We ran r²SCAN+rVV10 on Fm-3m ZrC(100) on P4/nmm PrOCl(001) (remark: this method failed a lab check: work of separation) and found that its work of separation is 0.37 J/m².